First-principles data

* C₁₀H₉Cl₂NO₃ [P1̄, triclinic]: r2SCAN+rVV10 electron mass (at 12° from [1−10]) 5.4 m_e, electron mass (at 18° from a) 13 m_e, electron mass (at 5° from the normal to the ab plane) 35 m_e
* RhBr₃ [C2/m, monoclinic]: r2SCAN+SOC (remark: The undoped crystal's own electrons and holes change the coefficient by 10 μV/K or more up to 10¹⁸ per cm³ at 900 K, and the second set's often at heavier doping and lower temperature too. Those values hang on the gap, and on giving electrons and holes the same relaxation time. r2SCAN usually makes a gap too narrow. HSE06 gives these bands a gap of 2.49 eV) undoped Seebeck coefficient (900 K) -208 μV/K
* NbGe₂/α-Ga₂O₃ (0001) Schottky junction: r²SCAN interface energy 1.85 J/m²
* Rb₂As₃ [Fmmm, orthorhombic]: r2SCAN and r2SCAN+rVV10 electronic permittivity 5.22, ionic permittivity 2.49, refractive index 2.28, birefringence 0.408, reflectance below the gap 0.153, electronic polarisability 24.0 Å³ per formula unit
* K₃NaZn₂Se₄ [Cm, monoclinic]: PBEsol hole mass (harmonic mean over directions) 0.824 m_e, shear modulus (Hill average) 9.24 GPa, Young's modulus (Hill average) 24.65 GPa, Poisson's ratio (Hill average) 0.333, longitudinal speed of sound in a polycrystal 3.228 km/s
* ZrTiTaNb [F4̄3m, cubic]: r²SCAN interband ε2 (0.5 eV) 71, interband ε2 (0.75 eV) 41, interband ε2 (1 eV) 36, interband ε2 (1.25 eV) 30, interband ε2 (1.5 eV) 17, interband ε2 (2 eV) 12
* film of tetragonal AcOCl (001) on hexagonal MoTe₂ (0001): r2SCAN+rVV10 with HSE06 band edges valence offset (film less substrate) -2.65 eV, conduction offset (film less substrate) 1.83 eV
* Ta₅Nb₄Ir [P4/mmm, tetragonal]: r²SCAN states at the Fermi level per eV per atom of its element (Ta 5d) 0.91, states at the Fermi level per eV per atom of its element (Nb 4d) 1.08, states at the Fermi level per eV per atom of its element (Ir 5d) 0.57